* NbMoS3Se (P3m1): PBE+D3(BJ) unit-cell volume 111.2 Å³, number of formula units Z 1
* Ti2Si5C7 (R3m): DFT (r2SCAN) unit-cell volume (hexagonal axes, 42 atoms) 466.7 Å³
* Ti2TaRu3 (P4/mmm): vdW-DF-cx unit-cell volume (6 atoms) 87.73 Å³, volume per atom 14.62 Å³
* La3BiN (Cmcm): r2SCAN+rVV10 unit-cell volume (Z = 4) 577.0 Å³, volume per atom 28.85 Å³
* LaAsOS2 (P21/c): DFT (PBE) unit-cell volume (Z = 4) 466.8 Å³, volume per atom 23.34 Å³
* Fe7Co (P4/mmm): vdW-DF2 unit-cell volume 97.50 Å³, number of formula units Z 1
* β-V3S: DFT (r2SCAN) unit-cell volume 397.8 Å³, number of formula units Z 8
* Na2CdSnS4 (C2): MS2 unit-cell volume 429.3 Å³, number of formula units Z 2
* Ba24RhV7O40 (I-4m2): r2SCAN+U unit-cell volume 2526 Å³, number of atoms in the cell 144
* WB2C2 (P-6m2): DFT (r2SCAN) unit-cell volume (Z = 1) 39.90 Å³
* InGa7As8 (F-43m): DFT (r2SCAN) unit-cell volume 1500 Å³, number of formula units Z 4, volume per atom 23.44 Å³
* CoZnO2 (Cm): DFT (PBEsol) unit-cell volume 91.42 Å³, number of atoms in the cell 8
* Cd3S2Se (P63mc): hybrid DFT (HSE06) unit-cell volume 320.1 Å³, number of formula units Z 2, volume per atom 26.68 Å³
* Y2MgCo5B2 (P4/mbm): DFT (r2SCAN) unit-cell volume (Z = 2) 258.0 Å³
* La3YZr4O14 (R-3m): DFT (r2SCAN) unit-cell volume (hexagonal axes) 928.3 Å³, number of formula units Z 3
* Sr2SnSe5 (P21212): optB88-vdW unit-cell volume 1756 Å³, number of atoms in the cell 64, volume per atom 27.44 Å³